Calculated properties

- Sc2In2AlN5 (R3m, rhombohedral): GGA-PBEsol cell volume V (hexagonal axes) 334.8 Å³, number of formula units Z 3
- CsNi12CuZn9As2 (P4/mmm, tetragonal): r2SCAN meta-GGA cell volume V (Z = 1) 340.0 Å³
- MnNiSe2 (P-3m1, trigonal): PET-OMat-S (machine-learned potential) cell volume V 67.87 Å³, number of atoms in the cell 4
- cubic CdS (F-43m, cubic): PET-OMat-S (machine-learned potential) cell volume V (Z = 4) 209.2 Å³